{"formula": "V₁₃Mn₃", "sg": "Amm2, orthorhombic", "xc": "r2SCAN", "E_hull [meV per atom]": 30, "cohesive energy [eV atom⁻¹]": 4.45, "DOS(EF) [per eV per atom]": 0.93, "unenhanced Sommerfeld coefficient γ [mJ/(mol K²)]": 35.0, "ρ [g/cm^3]": 6.63}
{"formula": "Cr₃Ir₇", "sg": "C2/m, monoclinic", "xc": "r2SCAN", "E_hull [meV per atom]": 9, "cohesive energy [eV atom⁻¹]": 6.27, "DOS(EF) [per eV per atom]": 0.64, "unenhanced Sommerfeld coefficient γ [mJ/(mol K²)]": 15.2, "ρ [g/cm^3]": 18.07, "formation enthalpy with spin-orbit coupling [eV atom⁻¹]": -0.243}